Ce4AuPdCu2 [Pmmm, #47] | SevenNet-0 (machine-learned potential) (remark: doubtful: it relaxed to a cell whose proportions differ from the given one's by over 8%) | conventional cell volume (Z = 1) 177.2 Å³ | volume per atom 22.15 Å³
ScIr2Al [Fm-3m, #225] | DFT (r2SCAN) | conventional cell volume 238.4 Å³ | number of formula units Z 4
K2ClF [P4/mmm, #123] | DFT (PBE) | conventional cell volume 109.0 Å³ | number of formula units Z 1 | volume per atom 27.26 Å³
Fe2Ni [P-3m1, #164] | DFT (r2SCAN) | conventional cell volume (3 atoms) 34.38 Å³
AlBN2 [P-6m2, #187] | PBE+D3(BJ) | conventional cell volume 48.75 Å³ | number of formula units Z 1
Ba2CuTe3 [P-6, #174] | DFT (PBE) | conventional cell volume 297.3 Å³ | number of formula units Z 1
Ti7V [P-6m2, #187] | MACE-MPA-0 (machine-learned potential) | conventional cell volume (8 atoms) 134.6 Å³
Ni3Pt2Al4 [C2/m, #12] | DFT (r2SCAN) | conventional cell volume (18 atoms) 231.3 Å³ | volume per atom 12.85 Å³
KTl3F6 [I4/m] | DFT (r2SCAN) | conventional cell volume 382.8 Å³ | number of formula units Z 2
Cs2PdSe2 [Immm, #71] | MS1 | conventional cell volume 334.6 Å³ | number of formula units Z 2 | volume per atom 33.46 Å³
TlGaSeTe [R3m, #160] | HSE06+D3(BJ) | conventional cell volume (hexagonal axes) 690.5 Å³ | number of atoms in the cell 24
MnVO3 [P-1] | r2SCAN+U | conventional cell volume 106.0 Å³ | number of atoms in the cell 10 | volume per atom 10.60 Å³